First-principles data

compound  space group  system  method  remark  result
Ni3Sn-type Ni3In  -  +3% (11-20) biaxial strain  PBEsol+DMFT  -  highest long-lived on-site d-electron moment in the paramagnetic (PM) phase 0.209 Bohr magnetons; largest instantaneous d-shell magnetic moment 1.010 Bohr magnetons; quasiparticle mass enhancement 1.937
MgPdSn  P-62m  -  r²SCAN  -  4d-projected electron count per Pd site in the occupied bands 9.5; Pd 4d-band center vs. E_F (occupied states) -3.44 eV; 5s-projected electron count per Sn site in the occupied bands 1.6; Sn 5s-band center vs. E_F (occupied states) -7.62 eV; 5p-projected electron count per Sn site in the occupied bands 3.2; Sn 5p-band center vs. E_F (occupied states) -3.31 eV
Hf2V4Ga3C3  C2/c  -  r²SCAN  -  5d-projected electron count per Hf site in the occupied bands 3.0; 3d-projected electron count per V site in the occupied bands 3.9; V 3d-band center vs. E_F (occupied states) -2.64 eV; 4s-projected electron count per Ga site in the occupied bands 1.0; Ga 4s-band center vs. E_F (occupied states) -7.32 eV; 4p-projected electron count per Ga site in the occupied bands 2.4
cubic GaN (111)A deposited on BP (111)B, lattice match 3  -  -  r2SCAN+rVV10 with dielectric-dependent hybrid r2SCAN band edges  not checked against measurements  valence band offset of GaN with respect to BP -1.97 eV; conduction band offset of GaN with respect to BP -0.48 eV